First-principles data

Ca2(O2)F2 (P-3m1)
functional: r2SCAN+rVV10
total magnetic moment: 0.00 μB/formula unit

CoAg2Cu3 (P-3m1)
functional: PBEsol+SOC
remark: another spin order may be lower
total magnetic moment: 1.57 μB/formula unit

Pr2ThAl4 (Immm)
functional: r2SCAN
remark: 4f moments left out
total magnetic moment: 1.07 μB/formula unit

lithium gallium oxide (LiGaO2) (I-42d)
functional: r2SCAN
total magnetic moment: 0.00 μB/formula unit

Ti4CO2 (C2/c)
functional: r2SCAN+rVV10
total magnetic moment: 0.00 μB/formula unit

BiSi4N7 (F-43m)
functional: r2SCAN
total magnetic moment: 0.00 μB/formula unit

FeSb2F12 (P-1)
functional: r2SCAN+U+rVV10
total magnetic moment: 0.00 μB/formula unit

Li2SrF4 (I422)
functional: r2SCAN
total magnetic moment: 0.00 μB/formula unit

MgCrCl6 (R-3)
functional: MS-PBEl
remark: another spin order may be lower
total magnetic moment: 2.0 μB/formula unit

ZrSnTe4 (Cmc2_1)
functional: optB86b-vdW
total magnetic moment: 0.00 μB/formula unit

LaRh2Al3 (P6/mmm)
functional: r2SCAN
remark: the magnetic order is undecided
total magnetic moment: 0.52 μB/formula unit

rubidium tetrafluoroferrate(III) (RbFeF4) (P4/mbm)
functional: r2SCAN
total magnetic moment: 0.00 μB/formula unit